Simulation summary

r2SCAN gives niobium nitride (NbN) (space group #63) a volume of the unit cell of 86.70 Å³ and a number of atoms in the cell of 8. r2SCAN predicts that InLi3Rb2S4 (space group #72) has a volume of the unit cell (40 atoms) of 940.8 Å³. PET-OMAD-S (machine-learned potential) gives antifluorite sodium oxide a volume of the unit cell of 170.1 Å³ and a number of atoms in the cell of 12. PET-OMat-S (machine-learned potential) predicts that AlMoNi2 (space group #123) has a volume of the unit cell (Z = 1) of 50.15 Å³.